Simulation summary

MgZn3S2Te2 (#5), [100] axis strained by +1.6%, remaining dimensions unchanged by DFT (PBEsol) → lowest zone-center optical phonon frequency (negative if imaginary) 65.14 cm-1
intermetallic HfAuCu4 (#216) by WC → lowest zone-center optical phonon frequency (negative if imaginary) 105.1 cm-1
RbCO3 (R-3c), on the lattice of CsCO3 by DFT (r2SCAN) → lowest zone-center optical phonon frequency (negative if imaginary) 47.10 cm-1
Ti5B6 (Cmmm) by MACE-MPA-0 (machine-learned potential) → lowest zone-center optical phonon frequency (negative if imaginary) 168.0 cm-1
GaAl3BP5 (#160), -1% (0001) biaxial strain by DFT (PBEsol) → lowest zone-center optical phonon frequency (negative if imaginary) 64.38 cm-1
intermetallic VNi (#11), uniaxial [010] strain of -0.8% by HSE12s → lowest zone-center optical phonon frequency (negative if imaginary) 110.8 cm-1
LiMgPdSn-type CrFeCoGa by PET-OMat-S (machine-learned potential) → lowest zone-center optical phonon frequency (negative if imaginary) 167.2 cm-1
Zn4SeS3Br4 (#1) by r2SCAN+D3(BJ) → lowest zone-center optical phonon frequency (negative if imaginary) 40.92 cm-1, one-third of the trace of the high-frequency dielectric tensor 4.820, n∞ (orientational average) 2.195
Ga2GeTe (#122), +3% (001) biaxial strain by DFT (PBEsol) → lowest zone-center optical phonon frequency (negative if imaginary) 55.67 cm-1
MoIrGe (F-43m) by DFT (PBEsol) → lowest zone-center optical phonon frequency (negative if imaginary) 203.0 cm-1, λ 0.538, electronic MFP λe (T = 300 K) 3.780 nm
In3GaP2As2 (#38), sheared by +3.38% between the [100] and [010] axes by DFT (PBEsol) → lowest zone-center optical phonon frequency (negative if imaginary) 43.43 cm-1
YSc2In2N5 (R-3m), -1.5% biaxial strain in the (0001) plane by DFT (PBEsol) → lowest zone-center optical phonon frequency (negative if imaginary) 83.71 cm-1, average lattice thermal conductivity at 300 K 10.85 W m⁻¹ K⁻¹, basal-plane (⊥ c) lattice thermal conductivity at T = 300 K 12.85 W m⁻¹ K⁻¹, lattice contribution to the c-axis thermal conductivity at 300 K 6.831 W m⁻¹ K⁻¹, isotopically pure lattice thermal conductivity κ_pure at 300 K, averaged over x, y and z 10.86 W m⁻¹ K⁻¹
AlGa2PAs2 (#119), [100] axis strained by +3%, remaining dimensions unchanged by DFT (PBEsol) → lowest zone-center optical phonon frequency (negative if imaginary) 81.08 cm-1
intermetallic HfGa2 (#63) by DFT (r2SCAN) → lowest zone-center optical phonon frequency (negative if imaginary) 72.39 cm-1
LaPd2Si (lanthanum palladium silicide) (#166), at the lattice parameters of LaPd2Ga by DFT (PBEsol) → lowest zone-center optical phonon frequency (negative if imaginary) 81.99 cm-1
CsKGeCl6 (#216) by LDA+SOC → lowest zone-center optical phonon frequency (negative if imaginary) 45.74 cm-1
Ti4C3N (Pm-3m) by SevenNet-l3i5 (machine-learned potential) → lowest zone-center optical phonon frequency (negative if imaginary) 213.3 cm-1
ZrSi5C6 (R3) by GFN1-xTB (tight binding) → lowest zone-center optical phonon frequency (negative if imaginary) 136.6 cm-1
galena (lead sulfide) (#225), -1% (111) biaxial strain by DFT (LDA) → lowest zone-center optical phonon frequency (negative if imaginary) 79.47 cm-1
intermetallic MgScPt (#63), -3% (001) biaxial strain by DFT (r2SCAN) → lowest zone-center optical phonon frequency (negative if imaginary) 64.68 cm-1
La5LiS8 (I-4) by DFT (PBEsol) → lowest zone-center optical phonon frequency (negative if imaginary) -37.64 cm-1, one-third of the trace of the high-frequency dielectric tensor 8.192, n∞ (orientational average) 2.862, birefringence (ne − no) 0.017
InGa6N7 (indium gallium nitride) (#160) by DFT (PBEsol) → lowest zone-center optical phonon frequency (negative if imaginary) 54.24 cm-1
MgZn4Se3Te2 (#160), +1% (0001) biaxial strain by DFT (PBEsol) → lowest zone-center optical phonon frequency (negative if imaginary) 26.32 cm-1
Co2FeAl (Fm-3m), -3% biaxial strain in the (001) plane, other dimensions held by hybrid DFT (HSE06) → lowest zone-center optical phonon frequency (negative if imaginary) 263.0 cm-1
ZrTiSnS6 (P3m1), +1% uniaxial strain along [11-20] by PET-OMAD-S+D3(BJ) (machine-learned potential) → lowest zone-center optical phonon frequency (negative if imaginary) 34.18 cm-1
La2GaTe (Cmcm) by hybrid DFT (HSE06) → lowest zone-center optical phonon frequency (negative if imaginary) 41.55 cm-1
CuCd2GaSe4 (copper cadmium gallium selenide) (#82), (110) biaxial strain, ε∥ = -3.6%, ε⊥ = 0 by hybrid DFT (HSE06) → lowest zone-center optical phonon frequency (negative if imaginary) 41.04 cm-1
YAgCu (I4mm) by DFT (PBEsol) → lowest zone-center optical phonon frequency (negative if imaginary) 118.7 cm-1, ρph(300 K) in the ab plane 12.02 μΩ cm, phonon-limited resistivity along the c axis at 300 K 15.91 μΩ cm, λ 0.237, electronic MFP λe (T = 300 K) 11.61 nm
PbMg4SeTe4 (I4/mmm) by DFT (PBEsol) → lowest zone-center optical phonon frequency (negative if imaginary) 31.35 cm-1
CClN (#59), 4.5 GPa by r2SCAN+D3(BJ) → lowest zone-center optical phonon frequency (negative if imaginary) 99.79 cm-1
intermetallic RuGa2 (#70) by DFT (LDA) → lowest zone-center optical phonon frequency (negative if imaginary) 82.88 cm-1
CeScSi (cerium scandium silicide) (#139), -2% (001) biaxial strain by DFT (PBEsol) → lowest zone-center optical phonon frequency (negative if imaginary) 62.83 cm-1